First-principles data

| Formula | Space group | Method | Total spin moment [μB per formula unit] |
|---|---|---|---|
| CoZn₄O₅ | P3m1 | r2SCAN+U | 0.00 |